First-principles data

| Crystal | Space group | Case | Functional | Remark | Result |
|---|---|---|---|---|---|
| B4Ti3 | Immm | dilute Al impurity | r2SCAN meta-GGA | it replaces Ti | heat of solution at saturation 2.18 eV; change of volume -1.5 Å³ per solute atom |
| Cu2Li2S4Zr | C2/m | - | r2SCAN meta-GGA | - | mean electron effective mass 0.50 m_e |
| Hf2Ni7 | C2/m | - | r2SCAN meta-GGA | - | field gradient Vzz (Hf) 10.4 ×10²¹ V/m²; field gradient's asymmetry (Hf) 0.16; quadrupole coupling size (Hf) 848 MHz; highest NQR line (Hf) 181 MHz |
| half-Heusler AlLiSn | - | - | DFT (PBEsol) | - | lowest optical phonon at the zone centre (negative if imaginary) 260.3 cm⁻¹ |